Calculated properties

orthorhombic Hg2Zn2O2(SeO4)2·H2O in Pbcm, No. 57 | DFT (r2SCAN) | electric field gradient (EFG) V_zz at zinc nuclei: -2.18 ×10²¹ V/m² | (V_xx − V_yy)/V_zz at the Zn site: 0.55 | Zn quadrupolar coupling constant C_Q (absolute value): 6.42 MHz | frequency of the uppermost Zn NQR line: 1.83 MHz | electric field gradient (EFG) V_zz at hydrogen nuclei: 2.97 ×10²¹ V/m² | (V_xx − V_yy)/V_zz at the H site: 0.10
orthorhombic Mg2Pt2Al in Immm, No. 71 | DFT (r2SCAN) | electric field gradient (EFG) V_zz at magnesium nuclei: -1.10 ×10²¹ V/m² | (V_xx − V_yy)/V_zz at the Mg site: 0.35 | Mg quadrupolar coupling constant C_Q (absolute value): 5.30 MHz | frequency of the uppermost Mg NQR line: 1.55 MHz | electric field gradient (EFG) V_zz at aluminum nuclei: 6.14 ×10²¹ V/m² | (V_xx − V_yy)/V_zz at the Al site: 0.50
monoclinic Ca2Pt6P in C2/m, No. 12 | DFT (r2SCAN) | electric field gradient (EFG) V_zz at calcium nuclei: 0.88 ×10²¹ V/m² | (V_xx − V_yy)/V_zz at the Ca site: 0.00 | Ca quadrupolar coupling constant C_Q (absolute value): 0.867 MHz | frequency of the uppermost Ca NQR line: 0.186 MHz | electric field gradient (EFG) V_zz at phosphorus nuclei: -2.54 ×10²¹ V/m² | (V_xx − V_yy)/V_zz at the P site: 0.49
BaBeSiO4 in Cm | DFT (r2SCAN) | electric field gradient (EFG) V_zz at barium nuclei: 8.98 ×10²¹ V/m² | (V_xx − V_yy)/V_zz at the Ba site: 0.05 | Ba quadrupolar coupling constant C_Q (absolute value): 51.2 MHz | frequency of the uppermost Ba NQR line: 25.6 MHz | electric field gradient (EFG) V_zz at beryllium nuclei: 0.037 ×10²¹ V/m² | (V_xx − V_yy)/V_zz at the Be site: 0.92
orthorhombic Y3Ga3Al2 in Cmcm, No. 63 | DFT (r2SCAN) | electric field gradient (EFG) V_zz at aluminum nuclei: 1.04 ×10²¹ V/m² | (V_xx − V_yy)/V_zz at the Al site: 0.66 | Al quadrupolar coupling constant C_Q (absolute value): 3.68 MHz | frequency of the uppermost Al NQR line: 1.03 MHz
YMg2Zn in Cmcm | DFT (r2SCAN) | electric field gradient (EFG) V_zz at yttrium nuclei: 4.61 ×10²¹ V/m² | (V_xx − V_yy)/V_zz at the Y site: 0.38 | electric field gradient (EFG) V_zz at magnesium nuclei: -0.65 ×10²¹ V/m² | (V_xx − V_yy)/V_zz at the Mg site: 0.07 | Mg quadrupolar coupling constant C_Q (absolute value): 3.15 MHz | frequency of the uppermost Mg NQR line: 0.944 MHz
LaCoSn2 in Cmcm | DFT (r2SCAN) | electric field gradient (EFG) V_zz at cobalt nuclei: -3.22 ×10²¹ V/m² | (V_xx − V_yy)/V_zz at the Co site: 0.10 | Co quadrupolar coupling constant C_Q (absolute value): 32.7 MHz | frequency of the uppermost Co NQR line: 6.99 MHz
orthorhombic Ca2AgCoN2 in Pmmm, No. 47 | DFT (r2SCAN) | electric field gradient (EFG) V_zz at silver nuclei: -24.0 ×10²¹ V/m² | (V_xx − V_yy)/V_zz at the Ag site: 0.34 | electric field gradient (EFG) V_zz at calcium nuclei: 2.05 ×10²¹ V/m² | (V_xx − V_yy)/V_zz at the Ca site: 0.46 | Ca quadrupolar coupling constant C_Q (absolute value): 2.02 MHz | frequency of the uppermost Ca NQR line: 0.424 MHz
K2Be2Si6O15 in Cmc21 | DFT (r2SCAN) | electric field gradient (EFG) V_zz at beryllium nuclei: -0.34 ×10²¹ V/m² | (V_xx − V_yy)/V_zz at the Be site: 0.42 | Be quadrupolar coupling constant C_Q (absolute value): 0.440 MHz | frequency of the uppermost Be NQR line: 0.226 MHz
NiIr3Sb8 in P2/m | DFT (r2SCAN) | electric field gradient (EFG) V_zz at nickel nuclei: -2.55 ×10²¹ V/m² | (V_xx − V_yy)/V_zz at the Ni site: 0.36 | Ni quadrupolar coupling constant C_Q (absolute value): 9.98 MHz | frequency of the uppermost Ni NQR line: 5.10 MHz
Ac3MoO6Cl3 in P63/m | DFT (r2SCAN) | electric field gradient (EFG) V_zz at oxygen nuclei: 4.90 ×10²¹ V/m² | (V_xx − V_yy)/V_zz at the O site: 0.70 | O quadrupolar coupling constant C_Q (absolute value): 3.03 MHz | frequency of the uppermost O NQR line: 0.843 MHz | electric field gradient (EFG) V_zz at chlorine nuclei: -2.95 ×10²¹ V/m² | (V_xx − V_yy)/V_zz at the Cl site: 0.46
orthorhombic SmV2O6(IO3) in Pbcm, No. 57 | DFT (r2SCAN) | electric field gradient (EFG) V_zz at iodine nuclei: -53.0 ×10²¹ V/m² | (V_xx − V_yy)/V_zz at the I site: 0.06 | I quadrupolar coupling constant C_Q (absolute value): 881 MHz | frequency of the uppermost I NQR line: 264 MHz
Ti5ZnAl3 in P63/mcm | DFT (r2SCAN) | electric field gradient (EFG) V_zz at zinc nuclei: -0.83 ×10²¹ V/m² | (V_xx − V_yy)/V_zz at the Zn site: 0.00 | Zn quadrupolar coupling constant C_Q (absolute value): 2.44 MHz | frequency of the uppermost Zn NQR line: 0.733 MHz | electric field gradient (EFG) V_zz at aluminum nuclei: -1.80 ×10²¹ V/m² | (V_xx − V_yy)/V_zz at the Al site: 0.32
hexagonal YNiCu in P-6m2, No. 187 | DFT (r2SCAN) | electric field gradient (EFG) V_zz at copper nuclei: 4.94 ×10²¹ V/m² | (V_xx − V_yy)/V_zz at the Cu site: 0.00 | Cu quadrupolar coupling constant C_Q (absolute value): 26.3 MHz | frequency of the uppermost Cu NQR line: 13.1 MHz
tetragonal FeNiIr2 in I4/mmm, No. 139 | DFT (r2SCAN) | electric field gradient (EFG) V_zz at iron nuclei: -1.96 ×10²¹ V/m² | (V_xx − V_yy)/V_zz at the Fe site: 0.16 | electric field gradient (EFG) V_zz at nickel nuclei: 0.55 ×10²¹ V/m² | Ni quadrupolar coupling constant C_Q (absolute value): 2.14 MHz | frequency of the uppermost Ni NQR line: 1.08 MHz
MgPdIn4 in I4/mcm | DFT (r2SCAN) | electric field gradient (EFG) V_zz at magnesium nuclei: -1.91 ×10²¹ V/m² | (V_xx − V_yy)/V_zz at the Mg site: 0.00 | Mg quadrupolar coupling constant C_Q (absolute value): 9.19 MHz | frequency of the uppermost Mg NQR line: 2.76 MHz | electric field gradient (EFG) V_zz at palladium nuclei: 1.30 ×10²¹ V/m² | (V_xx − V_yy)/V_zz at the Pd site: 0.00
monoclinic Cu2Fe2Ge4O13 in P21/m, No. 11 | r2SCAN+U | electric field gradient (EFG) V_zz at copper nuclei: -13.5 ×10²¹ V/m² | (V_xx − V_yy)/V_zz at the Cu site: 0.27 | Cu quadrupolar coupling constant C_Q (absolute value): 72.0 MHz | frequency of the uppermost Cu NQR line: 36.4 MHz | electric field gradient (EFG) V_zz at iron nuclei: -3.46 ×10²¹ V/m² | (V_xx − V_yy)/V_zz at the Fe site: 0.62
orthorhombic La2NpN4 in Pbam, No. 55 | DFT (r2SCAN) | electric field gradient (EFG) V_zz at lanthanum nuclei: -11.5 ×10²¹ V/m² | (V_xx − V_yy)/V_zz at the La site: 0.47 | La quadrupolar coupling constant C_Q (absolute value): 57.4 MHz | frequency of the uppermost La NQR line: 12.0 MHz
tetragonal YSc2ZrO in P4/mmm, No. 123 | DFT (r2SCAN) | electric field gradient (EFG) V_zz at yttrium nuclei: -4.29 ×10²¹ V/m² | (V_xx − V_yy)/V_zz at the Y site: 0.25 | electric field gradient (EFG) V_zz at scandium nuclei: -2.76 ×10²¹ V/m² | (V_xx − V_yy)/V_zz at the Sc site: 0.08 | Sc quadrupolar coupling constant C_Q (absolute value): 14.7 MHz | frequency of the uppermost Sc NQR line: 3.14 MHz
monoclinic K2WBr4Cl2 in C2/m, No. 12 | r2SCAN+U+rVV10 | electric field gradient (EFG) V_zz at potassium nuclei: -0.53 ×10²¹ V/m² | (V_xx − V_yy)/V_zz at the K site: 0.17 | K quadrupolar coupling constant C_Q (absolute value): 0.779 MHz | frequency of the uppermost K NQR line: 0.391 MHz | electric field gradient (EFG) V_zz at tungsten nuclei: -24.6 ×10²¹ V/m² | (V_xx − V_yy)/V_zz at the W site: 0.76
Sc4Ru2ZnGa in R-3m | DFT (r2SCAN) | electric field gradient (EFG) V_zz at ruthenium nuclei: -0.06 ×10²¹ V/m² | (V_xx − V_yy)/V_zz at the Ru site: 0.00 | Ru quadrupolar coupling constant C_Q (absolute value): 0.633 MHz | frequency of the uppermost Ru NQR line: 0.190 MHz | electric field gradient (EFG) V_zz at zinc nuclei: 0.01 ×10²¹ V/m² | electric field gradient (EFG) V_zz at gallium nuclei: -0.03 ×10²¹ V/m²
tetragonal potassium tetracyanothallate(III) in I41/a, No. 88 | DFT (r2SCAN) | electric field gradient (EFG) V_zz at potassium nuclei: -0.25 ×10²¹ V/m² | (V_xx − V_yy)/V_zz at the K site: 0.00 | K quadrupolar coupling constant C_Q (absolute value): 0.368 MHz | frequency of the uppermost K NQR line: 0.184 MHz | electric field gradient (EFG) V_zz at thallium nuclei: 0.38 ×10²¹ V/m² | (V_xx − V_yy)/V_zz at the Tl site: 0.00
tetragonal Sr2NiIr3Sb4 in P-4m2, No. 115 | DFT (r2SCAN) | electric field gradient (EFG) V_zz at strontium nuclei: -1.51 ×10²¹ V/m² | (V_xx − V_yy)/V_zz at the Sr site: 0.95 | Sr quadrupolar coupling constant C_Q (absolute value): 11.2 MHz | frequency of the uppermost Sr NQR line: 1.72 MHz | electric field gradient (EFG) V_zz at nickel nuclei: 0.40 ×10²¹ V/m² | (V_xx − V_yy)/V_zz at the Ni site: 0.00
trigonal indium sulfide bromide in P3m1, No. 156 | r2SCAN+rVV10 | electric field gradient (EFG) V_zz at indium nuclei: 9.43 ×10²¹ V/m² | (V_xx − V_yy)/V_zz at the In site: 0.00 | In quadrupolar coupling constant C_Q (absolute value): 176 MHz | frequency of the uppermost In NQR line: 29.3 MHz | electric field gradient (EFG) V_zz at sulfur nuclei: -5.41 ×10²¹ V/m² | (V_xx − V_yy)/V_zz at the S site: 0.00